Calculated properties

r²SCAN gives ordered YSc0.5Al0.5N2 (No. 47) a volume of the unit cell of 100.7 Å³ and a number of atoms in the cell of 8.